compound & symmetry & system & functional & remark & result \\
\hline
ScCa3NP2 & Immm, No. 71 & - & HSEsol & - & calculated lowest direct bandgap 1.337 eV \\
ordered Mg0.5Cd0.5Te & Pmc2_1, No. 26 & cobalt atom occupying a magnesium lattice site & r2SCAN+rVV10 with HSE06 band edges & - & ε(0/-) − Ev 1.88 eV; Ec − ε(0/-) 0.54 eV \\
Ga4CoRuSc3 & P-6, No. 174 & -2.4% (0001) biaxial strain, out-of-plane dimension fixed & r2SCAN & - & nearest-neighbor distance averaged over all atoms 2.571 Å; minimum first-shell distance around Sc 2.603 Å; maximum distance from Sc to its first-shell neighbors 3.249 Å \\
GaPtBa2 & R3m, No. 160 & - & r2SCAN+rVV10 & - & ρλ along the worst axis 69.4 ×10⁻¹⁶ Ω m²; spin polarization of the current -33 % \\
In5Zn2Sc4 & P2/m, No. 10 & - & r2SCAN & - & elastic stiffness C11 115 GPa; elastic stiffness C12 46.7 GPa; elastic stiffness C13 54.3 GPa; elastic stiffness C22 90.1 GPa; elastic stiffness C23 64.9 GPa; elastic stiffness C33 116 GPa \\
Mo3Zn2Ag2O12 & P1, No. 1 & - & r2SCAN & - & number of electrons in occupied 4d states per Ag atom 9.8; VBM-referenced center of mass of the occupied Ag 4d partial DOS -1.81 eV; number of electrons in occupied 3d states per Zn atom 9.9; VBM-referenced center of mass of the occupied Zn 3d partial DOS -5.01 eV; number of electrons in occupied 4d states per Mo atom 3.4; VBM-referenced center of mass of the occupied Mo 4d partial DOS -5.04 eV \\
Pd5ScSb & P4/mmm, No. 123 & - & r2SCAN & - & elastic stiffness C11 201 GPa; elastic stiffness C12 110 GPa; elastic stiffness C13 129 GPa; elastic stiffness C33 196 GPa; elastic stiffness C44 77.0 GPa; elastic stiffness C66 61.1 GPa \\
GaB3P2Sb2 & Cmm2, No. 35 & - & r2SCAN & doubtful: differences from other cells or methods may come from unequal k-meshes, smearings or other settings & average linear thermal expansion coefficient at 300 K 4.957 ppm/K; Grüneisen coefficient at a temperature of 300 K 0.834 \\